Task: estimate the PET-OMat-S (machine-learned potential) result for TiWO5 [Pm].
Answer: unit cell volume (14 atoms) 173.3 Å³

Q: What does rev-vdW-DF2 give for Sb₄AlNAs₄ [I-4]?
A: The volume of the unit cell is 509.0 Å³ and the number of atoms in the cell is 20.